Compound  Theory  Remark  Result
orthorhombic HfGeTe4(010) covered by hexagonal Ho(0001)  r²SCAN+rVV10  this method failed a lab check: work of separation  work of separation W_sep 1.92 J/m²
Fm-3m Ag(111) on F-43m GaSb(111)B, fit 2  r²SCAN+rVV10  this method failed a lab check: work of separation  work of separation W_sep 1.23 J/m²
tetragonal Ba4Sb2O(101) covered by trigonal SrMg2Sb2(0001)  r²SCAN+rVV10  -  work of separation W_sep 0.680 J/m²; shortest nearest-neighbor distance across the interface 1.95 Å; interface dipole Δ 1.59 eV
antifluorite Li2O(111) covered by rutile CoF2(101)  r²SCAN+rVV10  -  work of separation W_sep 0.77 J/m²; shortest nearest-neighbor distance across the interface 1.89 Å; interface dipole Δ 1.99 eV
Fm-3m Pd(100) on I4/mmm Cs2HgO2(001)  r²SCAN+rVV10  this method failed a lab check: work of separation  work of separation W_sep 0.474 J/m²
CsCl-type SmRh(111) covered by L12 Ni3Si(111)  r²SCAN+rVV10  -  work of separation W_sep 3.48 J/m²; shortest nearest-neighbor distance across the interface 2.33 Å; contact potential 1.36 eV
hexagonal MoTe2(0001) covered by hexagonal PbI2(0001) [4H polytype]  r²SCAN+rVV10  -  work of separation W_sep 0.205 J/m²; shortest nearest-neighbor distance across the interface 3.88 Å; interface dipole Δ -0.0349 eV
P63/mmc Ru(10-10) on Pm-3m CoGa(110)  r²SCAN+rVV10  -  work of separation W_sep 4.15 J/m²; shortest nearest-neighbor distance across the interface 2.21 Å; contact potential -0.172 eV
hexagonal Ru(10-11) covered by trigonal PtSe2(0001), fit 4  r²SCAN+rVV10  -  work of separation W_sep 2.05 J/m²; shortest nearest-neighbor distance across the interface 2.36 Å; contact potential -0.101 eV
cubic CdSe(110) covered by rhombohedral RbYS2(10-14)  r²SCAN+rVV10  -  work of separation W_sep 0.504 J/m²; shortest nearest-neighbor distance across the interface 2.57 Å; interface dipole Δ -1.10 eV
Re(0001) coating on Al2O3(01−12) (corundum structure)  r²SCAN+rVV10  this method failed a lab check: a work of adhesion's change between two substrates  work of separation W_sep 1.63 J/m²; adhesion work (no more than twice the surface energy of the metal) 1.63 J/m²; θ_c 119 degrees
W(110) coating on KBr(001) (rock salt type)  r²SCAN+rVV10  this method failed a lab check: a work of adhesion's change between two substrates  work of separation W_sep 0.45 J/m²; adhesion work (no more than twice the surface energy of the metal) 0.45 J/m²; θ_c 152 degrees